Q: What does PBEsol+DMFT give for tetragonal YNi<sub>4</sub>Sb<sub>2</sub> (space group P4<sub>2</sub>/mnm)?
A: The linear specific heat coefficient γ is 17.066 mJ/(mol K²).

Q: What does r2SCAN+rVV10 give for amorphous Te<sub>0.65</sub>Ge<sub>0.35</sub> (remark: a learned potential made the glass)?
A: The vibrational entropy at 300 K is 5.64 k_B per atom and the ZPE is 20.2 meV atom⁻¹.

Task: estimate the PBEsol+DMFT result for Hf4RhZn (space group P4/mmm).
Answer: linear specific heat coefficient γ 8.712 mJ/(mol K²)

Task: estimate the r²SCAN result for La2Mg4CoIr (space group Amm2).
Answer: energy above the ground-state hull 67 meV atom⁻¹, energy of cohesion 3.57 eV per atom, DOS(E<sub>F</sub>) 0.53 per eV per atom, bare linear specific-heat coefficient γ<sub>b</sub> 10.08 mJ/(mol K²), D<sub>calc</sub> 5.63 g cm⁻³ and SOC-corrected formation energy -0.248 eV per atom